Simulation summary

cubic Pt2NiAl [#225] | r2SCAN | energy above hull 84 meV/atom | cohesive energy 5.53 eV/atom | states at Fermi level 0.73 per eV per atom | unenhanced Sommerfeld coefficient 6.88 mJ/(mol K²) | density 14.55 g/cm³ | formation energy with spin-orbit coupling -0.604 eV/atom
hexagonal SmCuPb [#194] | r2SCAN (remark: 4f levels left out) | energy above hull 70 meV/atom | states at Fermi level 0.27 per eV per atom | unenhanced Sommerfeld coefficient 1.89 mJ/(mol K²) | density 9.89 g/cm³ | formation energy with spin-orbit coupling -0.491 eV/atom
orthorhombic Y6Ag5In [#65] | r2SCAN | energy above hull 4 meV/atom | cohesive energy 3.83 eV/atom | states at Fermi level 0.55 per eV per atom | unenhanced Sommerfeld coefficient 15.5 mJ/(mol K²) | density 6.75 g/cm³
LaZrIn6 [P4/mmm] | r2SCAN | energy above hull 22 meV/atom | cohesive energy 3.45 eV/atom | states at Fermi level 0.36 per eV per atom | unenhanced Sommerfeld coefficient 6.88 mJ/(mol K²) | density 7.74 g/cm³
tetragonal RhCuIn2 [#123] | r2SCAN | energy above hull 110 meV/atom | cohesive energy 3.75 eV/atom | states at Fermi level 0.36 per eV per atom | unenhanced Sommerfeld coefficient 3.36 mJ/(mol K²) | density 9.97 g/cm³
monoclinic Ca3PtAu3 [#12] | r2SCAN | energy above hull 43 meV/atom | cohesive energy 4.00 eV/atom | states at Fermi level 0.31 per eV per atom | unenhanced Sommerfeld coefficient 5.18 mJ/(mol K²) | density 9.12 g/cm³ | formation energy with spin-orbit coupling -0.818 eV/atom
orthorhombic Ba2RhIrN2 [#47] | r2SCAN | energy above hull 61 meV/atom | cohesive energy 4.99 eV/atom | states at Fermi level 0.35 per eV per atom | unenhanced Sommerfeld coefficient 4.92 mJ/(mol K²) | density 8.01 g/cm³ | formation energy with spin-orbit coupling -0.615 eV/atom
orthorhombic Sc5TiIr6 [#71] | r2SCAN | energy above hull 24 meV/atom | cohesive energy 6.70 eV/atom | states at Fermi level 0.59 per eV per atom | unenhanced Sommerfeld coefficient 16.6 mJ/(mol K²) | density 12.08 g/cm³ | formation energy with spin-orbit coupling -1.053 eV/atom
rhombohedral K3Ce3SnSe8 [#166] | r²SCAN+rVV10 | energy above hull 44 meV/atom | cohesive energy 4.39 eV/atom | states at Fermi level 0.83 per eV per atom | unenhanced Sommerfeld coefficient 29.4 mJ/(mol K²) | density 4.46 g/cm³ | formation energy with spin-orbit coupling -1.666 eV/atom
monoclinic Au6GaSn2 [#12] | r2SCAN | energy above hull 32 meV/atom | cohesive energy 3.40 eV/atom | states at Fermi level 0.29 per eV per atom | unenhanced Sommerfeld coefficient 6.03 mJ/(mol K²) | density 12.87 g/cm³ | formation energy with spin-orbit coupling -0.081 eV/atom
hexagonal NdPdSb [#194] | r2SCAN (remark: 4f levels left out) | energy above hull 37 meV/atom | states at Fermi level 0.33 per eV per atom | unenhanced Sommerfeld coefficient 2.31 mJ/(mol K²) | density 8.44 g/cm³ | formation energy with spin-orbit coupling -1.185 eV/atom
rhombohedral Ti2Rh3Sn2 [#160] | r2SCAN | energy above hull 0.0 meV/atom | cohesive energy 5.36 eV/atom | states at Fermi level 0.76 per eV per atom | unenhanced Sommerfeld coefficient 12.60 mJ/(mol K²) | density 8.92 g/cm³ | formation energy with spin-orbit coupling -0.751 eV/atom